Calculated properties

RPBE gives Mn2PtNi9 in P4/mmm (remark: another spin order may be lower) a net magnetisation of 12.06 μB per formula unit.
r2SCAN+rVV10 gives AsSe4Te in C2/m a net magnetisation of 0.00 μB per formula unit.